Task: estimate the r2SCAN, of the electrons alone, at long wavelengths result for Na2CaZrF8 [I-4, tetragonal].
Answer: refr. index 1.470 and birefringence Δn 0.017

Task: estimate the r2SCAN, of the electrons alone, at long wavelengths result for Cs2NaAsO4 [P2_1/m, monoclinic].
Answer: refr. index 1.659 and birefringence Δn 0.014